DFT results

## InGa2AlP3Sb in #8
SG4 results
unit-cell volume: 372.0 Å³
number of atoms in the cell: 16
volume per atom: 23.25 Å³

## TaV3Pt4Al4 in #215
BEEF-vdW results
unit-cell volume (Z = 1): 210.6 Å³

## spinel HgCr2S4
PET-OMat-S (machine-learned potential) results
unit-cell volume: 1105 Å³
number of atoms in the cell: 56

## BaSc2F8 in #65
r2SCAN+rVV10 results
unit-cell volume (Z = 2): 404.4 Å³